First-principles data

At the vdW-DF-cx level, Zr$_2$TaSi$_2$ in P4/mbm shows a density of electronic states g(E) within roughly 0.2 eV on either side of the Fermi level of 0.412 states/eV per atom. At the HSEsol+SOC level, Li$_3$Te$_2$ in P4mm shows a density of electronic states g(E) within roughly 0.2 eV on either side of the Fermi level of 0.286 states/eV per atom. At the DFT-r2SCAN level, Y$_2$Cu$_6$B in Fm-3m shows a density of electronic states g(E) within roughly 0.2 eV on either side of the Fermi level of 0.659 states/eV per atom. According to DFT (LDA), Ag$_2$CdPbS$_2$Se$_2$ in Fmm2 (strained +1.2% in shear between [100] and [010]) has a density of electronic states g(E) within roughly 0.2 eV on either side of the Fermi level of 0.284 states/eV per atom, an E$_{strained}$ − E$_{unstrained}$ of 0.060 meV per atom and a tangential stress of 0.063 GPa.